MgTi0.5Cr1.5O4 (C2/m), random alloy by r2SCAN+U -> average sphere-integrated spin moment magnitude per Cr atom 2.43 μ_B, average sphere-integrated spin moment magnitude per Ti atom 0.67 μ_B
Cu₂Hg₀.₂₅Fe₀.₇₅GeS₄ (No. 121), random substitutional alloy by DFT-r2SCAN -> average sphere-integrated spin moment magnitude per Fe atom 3.22 μ_B
Ru0.5Cr0.5Si (P213), random alloy by DFT-r2SCAN -> average sphere-integrated spin moment magnitude per Cr atom 1.74 μ_B
Ti₃Si₀.₂₅As₀.₇₅ (No. 86), random substitutional alloy by DFT-r2SCAN -> average sphere-integrated spin moment magnitude per Ti atom 0.22 μ_B
Mn0.233Ga0.767Ni (Pm-3m), random alloy by DFT-r2SCAN -> average sphere-integrated spin moment magnitude per Mn atom 3.75 μ_B, average sphere-integrated spin moment magnitude per Ni atom 0.23 μ_B
Ta₂V₀.₉₁₇Mg₀.₀₈₃O₆ (No. 136), random substitutional alloy by r2SCAN+U -> average sphere-integrated spin moment magnitude per V atom 2.14 μ_B